First-principles data

* In3GaN4 (space group P3m1): GFN1-xTB (tight binding) cell volume 258.1 Å³, number of formula units Z 2
* Li3VS3Se (space group R3m): HSEsol cell volume (hexagonal axes, 24 atoms) 629.7 Å³
* CeHg4Pb (space group P6/mmm): r2SCAN meta-GGA cell volume (6 atoms) 154.1 Å³
* CuGaSeTe (space group R3m): HSE06+D3(BJ) cell volume (hexagonal axes) 553.3 Å³, number of formula units Z 6
* AuCuIn2Si4 (space group P3m1): BEEF-vdW cell volume (8 atoms) 160.4 Å³
* ZnNi2GeO5 (space group P6_3/mmc): r²SCAN+U cell volume (Z = 2) 178.2 Å³
* ZrTa2Ga4 (space group I4/mmm): MS2 cell volume (14 atoms) 235.0 Å³
* TiV3Cr8 (space group P-4m2): r2SCAN meta-GGA cell volume 149.6 Å³, number of atoms in the cell 12
* AcMnN2 (space group I-42d): r2SCAN meta-GGA cell volume 239.4 Å³, number of atoms in the cell 16
* rock-salt gallium nitride: GGA-PBEsol cell volume (8 atoms) 75.29 Å³, volume per atom 9.412 Å³
* MnPo (space group F-43m): r²SCAN+rVV10 cell volume (8 atoms) 271.2 Å³
* HfCuSn (space group P4/nmm): SevenNet-l3i5 (machine-learned potential) (remark: doubtful: it relaxed to a cell whose proportions differ from the given one's by over 8%) cell volume (Z = 2) 113.1 Å³
* D019 Fe3Sn (space group P6_3/mmc): r2SCAN meta-GGA cell volume (8 atoms) 113.4 Å³, volume per atom 14.17 Å³
* CsPd2Se2 (space group R-3m): HSEsol cell volume (hexagonal axes) 837.3 Å³, number of formula units Z 6
* ZnGeO2 (space group Cmc2_1): GGA-PBEsol cell volume (Z = 4) 189.4 Å³, volume per atom 11.84 Å³
* indium(I) chloride (space group Cmcm): r²SCAN+rVV10 cell volume (Z = 4) 225.0 Å³
* In2SnSe (space group I-42d): GGA-PBEsol cell volume (Z = 4) 521.1 Å³, volume per atom 32.57 Å³
* As2SeSBr2 (space group Pm): rVV10 cell volume (6 atoms) 159.3 Å³
* Hf3O (space group R-3c): r2SCAN meta-GGA cell volume (hexagonal axes) 411.3 Å³, number of atoms in the cell 24
* In5YN6 (space group P31m): GGA-PBEsol cell volume (12 atoms) 190.2 Å³
* orthorhombic copper zinc silicon sulfide: HSE06+D3 cell volume (16 atoms) 281.0 Å³
* YSc2AlN4 (space group Cccm): r2SCAN meta-GGA cell volume (Z = 4) 372.9 Å³
* perovskite SrUO3: r2SCAN meta-GGA cell volume (20 atoms) 321.6 Å³, volume per atom 16.08 Å³
* Cs2CoH5 (space group Fmm2): r2SCAN meta-GGA cell volume (Z = 4) 691.2 Å³, volume per atom 21.60 Å³